Calculated properties

Task: estimate the r²SCAN+SOC result for triclinic CsGeTaS$_5$ [P$\bar{1}$] (remark: The undoped crystal's own electrons and holes change the coefficient by 10 μV/K or more up to 10¹⁸ per cm³ at 900 K, and the second set's often at heavier doping and lower temperature too. Those values hang on the gap, and on giving electrons and holes the same relaxation time. r2SCAN usually makes a gap too narrow. HSE06 gives these bands a gap of 1.70 eV).
Answer: intrinsic Seebeck coefficient at 600 K with DOS scattering -1016 uV/K and intrinsic Seebeck coefficient at 900 K with DOS scattering -714 uV/K

Task: estimate the r²SCAN+SOC result for trigonal Ga$_2$BaH$_2$ [P$\bar{3}$m1] (remark: The undoped crystal's own electrons and holes change the coefficient by 10 μV/K or more up to 10²⁰ per cm³ at 300 K, up to 10²⁰ at 600 K and up to 10²⁰ at 900 K, and the second set's often at heavier doping and lower temperature too. Those values, of which some even have their sign reversed, hang on the overlap, and on giving electrons and holes the same relaxation time. r2SCAN can close a real gap. HSE06 gives these bands no gap).
Answer: intrinsic Seebeck coefficient at room temperature with DOS scattering -3 uV/K, intrinsic Seebeck coefficient at 600 K with DOS scattering 0 uV/K and intrinsic Seebeck coefficient at 900 K with DOS scattering -3 uV/K

Q: What does r²SCAN+SOC give for Cu2InAlSe2S2 [C2] (remark: The undoped crystal's own electrons and holes change the coefficient by 10 μV/K or more up to 10¹⁸ per cm³ at 900 K, and the second set's often at heavier doping and lower temperature too. Those values hang on the gap, and on giving electrons and holes the same relaxation time. r2SCAN usually makes a gap too narrow. HSE06 gives these bands a gap of 1.71 eV)?
A: The intrinsic Seebeck coefficient at 600 K with DOS scattering is -730 uV/K and the intrinsic Seebeck coefficient at 900 K with DOS scattering is -463 uV/K.

Task: estimate the HSE06+SOC result for monoclinic Cu2GeS3 [Cc].
Answer: intrinsic Seebeck coefficient at 600 K with DOS scattering -972 uV/K and intrinsic Seebeck coefficient at 900 K with DOS scattering -639 uV/K